Within r2SCAN, Ta₃MoZn₈ (P3m1) is found to have a unscreened plasma energy of free electrons of 3.12 eV, a least unscreened plasma energy over polarisations of 2.74 eV, a lowest plasmon of 17.55 eV, a plasmonic quality −ε1/ε2 at 633 nm of 0.02, a sunlight absorbed by an opaque piece of 43 % and a daylight through a 10 nm film of 22 %. Pd₁₂PtIn₃ (P4/mmm) was studied in r2SCAN, where its unscreened plasma energy of free electrons equals 3.67 eV, its least unscreened plasma energy over polarisations equals 2.99 eV, its plasmonic quality −ε1/ε2 at 633 nm equals 0.45, its sunlight absorbed by an opaque piece equals 32 %, its daylight through a 10 nm film equals 23 % and its width of hyperbolic range equals 0.00 eV. Y₅Ge₄ (Cmce) was studied in r2SCAN, where its unscreened plasma energy of free electrons equals 2.19 eV, its least unscreened plasma energy over polarisations equals 0.73 eV, its lowest plasmon equals 14.83 eV, its sunlight absorbed by an opaque piece equals 53 %, its daylight through a 10 nm film equals 32 % and its width of hyperbolic range equals 0.00 eV. Within r2SCAN, Pd₃PtB₂ (Pm) is found to have a unscreened plasma energy of free electrons of 5.62 eV, a least unscreened plasma energy over polarisations of 4.10 eV, a lowest plasmon of 20.32 eV, a sunlight absorbed by an opaque piece of 46 %, a daylight through a 10 nm film of 30 % and a width of hyperbolic range of 0.40 eV.